{"compound": "TiRh3B", "space_group": "#221", "method": "r2SCAN", "volume of the conventional unit cell [Å³]": 66.15, "number of atoms in the cell": 5}
{"compound": "Mg5AlIn", "space_group": "#12", "method": "PBE", "volume of the conventional unit cell (Z = 4) [Å³]": 627.9, "volume per atom [Å³]": 22.43}
{"compound": "Tm2Ni2Sn", "space_group": "P4/mbm", "method": "r2SCAN", "volume of the conventional unit cell (10 atoms) [Å³]": 187.6}
{"compound": "Ti2SiGe", "space_group": "#187", "method": "PBEsol", "volume of the conventional unit cell [Å³]": 67.72, "number of formula units Z": 1, "volume per atom [Å³]": 16.93}
{"compound": "Ru2CuNiAl4", "space_group": "#99", "method": "mBEEF", "volume of the conventional unit cell (Z = 1) [Å³]": 101.6}
{"compound": "BaOs2B2", "space_group": "#70", "method": "r2SCAN", "volume of the conventional unit cell [Å³]": 646.0, "number of formula units Z": 8}
{"compound": "SrIr2Si2", "space_group": "#129", "method": "r2SCAN", "volume of the conventional unit cell (10 atoms) [Å³]": 176.1}
{"compound": "Sn6AsP5", "space_group": "#8", "method": "SCAN+rVV10", "volume of the conventional unit cell [Å³]": 623.1, "number of formula units Z": 2}
{"compound": "Gd2Ru3Si5", "space_group": "#72", "method": "PBE+U", "volume of the conventional unit cell (40 atoms) [Å³]": 665.6}
{"compound": "Sr5RhAg", "space_group": "#11", "method": "r2SCAN", "volume of the conventional unit cell [Å³]": 553.0, "number of formula units Z": 2}
{"compound": "HfTiO4", "space_group": "C2/m", "method": "PBE", "volume of the conventional unit cell (24 atoms) [Å³]": 322.0}
{"compound": "Cd3Au2Zn", "space_group": "P4/mmm", "method": "r2SCAN", "volume of the conventional unit cell (6 atoms) [Å³]": 112.1}